First-principles data

Crystal, Space group, Theory, Remark, Result
Nb3Co2Ga3, "P-62m, hexagonal", DFT-LDA, doubtful, cell volume (Z = 1) 115.1 Å³; volume per atom 14.38 Å³
double perovskite barium nickel tungstate, -, r2SCAN meta-GGA, -, cell volume (40 atoms) 526.9 Å³
La3MoAs5, "P63/m, hexagonal", r2SCAN meta-GGA, -, cell volume 423.4 Å³; number of formula units Z 2
HfZrCSe, "P-6m2, hexagonal", rSCAN, -, cell volume 128.6 Å³; number of atoms in the cell 8; volume per atom 16.07 Å³
NbV3O10, P-4m2, r2SCAN+rVV10, -, cell volume (14 atoms) 179.2 Å³
CuAgC8N6, "Cm, monoclinic", rev-vdW-DF2, -, cell volume (32 atoms) 467.8 Å³; volume per atom 14.62 Å³
LaZnAl2Si, "I4mm, tetragonal", vdW-DF-C09, -, cell volume (Z = 2) 192.1 Å³
Fr2PI4Br, "I4mm, tetragonal", PET-MAD-S 1.6 (machine-learned potential), -, cell volume 744.1 Å³; number of atoms in the cell 16
InCl, Cmcm, r2SCAN+rVV10, -, cell volume 225.0 Å³; number of atoms in the cell 8
Gd2SnO2Cl4, P4mm, r2SCAN+rVV10, -, cell volume 198.4 Å³; number of atoms in the cell 9; volume per atom 22.04 Å³
Fr4Au4Se3S, "Imm2, orthorhombic", DFT (PBEsol), -, cell volume 868.6 Å³; number of formula units Z 2
ZrHf2Se6, "P-31m, trigonal", SevenNet-0+D3(BJ) (machine-learned potential), -, cell volume (9 atoms) 217.5 Å³
NbRuPd, Cmcm, r2SCAN meta-GGA, -, cell volume (Z = 4) 184.6 Å³
Cu5NbO4, "P-1, triclinic", r2SCAN meta-GGA, -, cell volume 1023 Å³; number of atoms in the cell 80
Cu2SeP, "R-3m, rhombohedral", DFT (PBEsol), -, "cell volume (hexagonal axes, Z = 3) 177.8 Å³"
BaPbAl4O8, "Pm, monoclinic", r2SCAN meta-GGA, -, cell volume 204.0 Å³; number of atoms in the cell 14; volume per atom 14.57 Å³
6R-calcium disilicide, "R-3m, rhombohedral", DFT (PBEsol), -, "cell volume (hexagonal axes, 18 atoms) 383.8 Å³"
CeCuAl3, "I4mm, tetragonal", r2SCAN meta-GGA, -, cell volume 189.9 Å³; number of formula units Z 2
lithium tetrachloroaluminate, "I-4, tetragonal", r2SCAN meta-GGA, -, cell volume 322.8 Å³; number of formula units Z 2
TaNiPt2, "I4/mmm, tetragonal", r2SCAN meta-GGA, -, cell volume (Z = 2) 115.8 Å³
CuMoO2, "R-3m, rhombohedral", r2SCANh, -, cell volume (hexagonal axes) 127.7 Å³; number of atoms in the cell 12
MnHfF6, "R-3, rhombohedral", r2SCAN+U, -, "cell volume (hexagonal axes, Z = 3) 388.6 Å³"
zirconium nitride fluoride, "F-43m, cubic", vdW-DF-C09, -, cell volume (12 atoms) 138.5 Å³
Cd2MnS3, "P63mc, hexagonal", PET-OMat-S (machine-learned potential), not the ground state, cell volume (12 atoms) 297.5 Å³
Fe2GaCrO6, "R3, rhombohedral", r2SCAN+U, -, cell volume (hexagonal axes) 297.6 Å³; number of formula units Z 3
SrNi2Ge2, "I4/mmm, tetragonal", r2SCAN meta-GGA, -, cell volume (Z = 2) 178.3 Å³
Hg4SSeTe2, P3m1, r2SCAN meta-GGA, -, cell volume (16 atoms) 507.0 Å³
rock-salt lithium hydride, -, DFT-LDA, -, cell volume 59.75 Å³; number of formula units Z 4; volume per atom 7.468 Å³
NbRu2Al, "P4/mmm, tetragonal", DFT-LDA, -, cell volume (Z = 1) 56.25 Å³
MnFeCrTcO6, "R3, rhombohedral", r2SCAN+U, -, "cell volume (hexagonal axes, Z = 3) 315.3 Å³"
Ba3Ti2SnO9, "Cmmm, orthorhombic", r2SCAN meta-GGA, -, cell volume (30 atoms) 395.8 Å³
Bi15TcO8Se16, P4mm, r2SCAN+rVV10, -, cell volume (40 atoms) 954.0 Å³; volume per atom 23.85 Å³